{"formula": "rhombohedral MnPSe3", "sg": "R-3", "case": "T = 300 K", "xc": "r2SCAN+rVV10", "median speed of heat-carrying phonons along the highest-κ direction [km/s]": 1.9, "median relaxation time of heat-carrying phonons along the highest-κ direction [ps]": 12}
{"formula": "4H-SnS2", "sg": "P63mc", "case": "T = 300 K", "xc": "r2SCAN+rVV10", "median speed of heat-carrying phonons along the highest-κ direction [km/s]": 2.5, "median relaxation time of heat-carrying phonons along the highest-κ direction [ps]": 16}
{"formula": "ZnPdTeO6", "sg": "P-31c", "case": "at 300 K", "xc": "r²SCAN", "median speed of heat-carrying phonons along the highest-κ direction [km/s]": 2.9, "median relaxation time of heat-carrying phonons along the highest-κ direction [ps]": 11}
{"formula": "nalipoite (NaLi2PO4)", "case": "T = 300 K", "xc": "r²SCAN", "median speed of heat-carrying phonons along the lowest-κ direction [km/s]": 2.9, "median lifetime of phonons carrying heat along the worst-conducting direction [ps]": 7.8}
{"formula": "rhombohedral LiNbO2", "sg": "R3m", "case": "T = 600 K", "xc": "r²SCAN", "median speed of heat-carrying phonons along the lowest-κ direction [km/s]": 4.1, "median lifetime of phonons carrying heat along the worst-conducting direction [ps]": 3.6}
{"formula": "rhombohedral Pb2O3", "sg": "R-3", "case": "T = 300 K", "xc": "r2SCAN+rVV10", "median speed of heat-carrying phonons along the highest-κ direction [km/s]": 1.4, "median relaxation time of heat-carrying phonons along the highest-κ direction [ps]": 19}
{"formula": "monoclinic Sn5O6", "sg": "P21/c", "case": "T = 300 K", "xc": "r2SCAN+rVV10", "median speed of heat-carrying phonons along the highest-κ direction [km/s]": 1.6, "median relaxation time of heat-carrying phonons along the highest-κ direction [ps]": 18}
{"formula": "rhombohedral SnP2Se6", "sg": "R3", "case": "T = 300 K", "xc": "r2SCAN+rVV10", "median speed of heat-carrying phonons along the lowest-κ direction [km/s]": 1.1, "median lifetime of phonons carrying heat along the worst-conducting direction [ps]": 28}